DFT results

MgAlSiN3 [#4]; HSE06; lowest zone-centre optic mode frequency (negative when imaginary): 245.2 1/cm
La3O4At [#123]; SG4; lowest zone-centre optic mode frequency (negative when imaginary): 38.73 1/cm; one-third of the trace of the high-frequency dielectric tensor: 5.236; n_avg (long-wavelength limit, mean over directions): 2.288; birefringence (n_e − n_o): -0.203
CsReCl6 [R-3]; r2SCAN; lowest zone-centre optic mode frequency (negative when imaginary): 46.73 1/cm
ZnO2 [Pa-3], +2% biaxial strain in the (001) plane; r2SCAN; lowest zone-centre optic mode frequency (negative when imaginary): 125.1 1/cm